Formula; Symmetry; Case; Method; Remark; Formation energy per atom [eV atom⁻¹]
Ir-Pt-Co-Ni compound Ir3PtCoNi; No. 6; (1,1) superlattice; r2SCAN; doubtful: it includes the strain energy of another functional's geometry; 0.08
Nb2W2C3; Imm2; -; PET-OMat-S (machine-learned potential); -; -0.22
K4CuSi2O7; No. 2; -; r²SCAN+U; -; -2.35
Ba3Cr2PuO9; P-3m1; -; r²SCAN+U; -; -2.84
Sr2OSe; No. 59; -; HSE06; -; -2.47
cesium cobalt plutonium bromide CsCo2PuBr8; No. 148; -; r²SCAN+U; -; -1.32
Pb4Rh2Au2CN; No. 139; -; LDA; doubtful: it includes the strain energy of another functional's geometry; 0.43
Tm6UO12; R-3; -; r2SCAN; -; -3.93
Hf-Ti-Fe-Sn compound Hf2TiFe6Sn3; No. 71; -; PET-OMat-S (machine-learned potential); -; -0.25
Mg-Ag-Au compound MgAg4Au; No. 12; -; r2SCAN; -; -0.14
barium molybdenum oxide Ba3Mo2O9; No. 167; -; r2SCAN; -; -2.80
ordered Ta2Ge0.5Si0.5; No. 124; -; HSE06; doubtful: it includes the strain energy of another functional's geometry; -0.54